Simulation summary

According to HSE06, the silicon–carbon complex (Si_In–C_O) in bixbyite indium(III) oxide [No. 206] (remark: the host may rearrange around C_O–Si_In(+7); C_O–Si_In(+7) may not be converged; shallow levels aren't counted) has a highest thermodynamically stable charge state of 7 e.
According to HSE06, O on N's site next to interstitial H in BN [F-43m] (remark: shallow levels aren't counted) has a highest thermodynamically stable charge state of 2 e and a lowest stable charge state of 0 e.
At the HSE06 level, Hf on Si's site next to Hf on Si's site in β-Si3N4 [P63/m] (remark: shallow levels aren't counted) shows a highest thermodynamically stable charge state of 0 e.
At the HSE06 level, S on N's site next to Ti on Al's site in wurtzite AlN [P63mc] (remark: shallow levels aren't counted) shows a highest thermodynamically stable charge state of 2 e and a lowest stable charge state of 0 e.
At the HSE06 level, the hydrogen–fluorine complex (H_i–F_O) in C-type yttria (remark: shallow levels aren't counted) shows a highest thermodynamically stable charge state of 2 e and a lowest stable charge state of -2 e.
According to HSE06, the vacancy–phosphorus complex (Va_Si–P_Ge) in zinc-blende SiGe [No. 216] (compositionally ordered alloy) (remark: shallow levels aren't counted) has a highest thermodynamically stable charge state of 1 e and a lowest stable charge state of -2 e.
At the HSE06 level, the tantalum–tin complex (Ta_Hf–Sn_Hf) in monoclinic hafnia [No. 14] (remark: shallow levels aren't counted) shows a highest thermodynamically stable charge state of 1 e.
At the HSE06 level, the vacancy–aluminum complex (Va_Ga–Al_Ga) in beta-gallium(III) oxide [No. 12] (remark: Al_Ga–v_Ga(+1) can rearrange into a lower defect; Al_Ga–v_Ga can rearrange into a lower defect; shallow levels aren't counted) shows a highest thermodynamically stable charge state of 1 e.